Simulation summary

PtAg [R-3m], at the lattice parameters of PtCu | EAM (force field) (remark: without LO-TO splitting) | highest zone-center phonon: 273 cm-1
ZnAl2SiP4 [P2221] | r2SCAN+rVV10 (remark: without LO-TO splitting) | highest zone-center phonon: 488 cm-1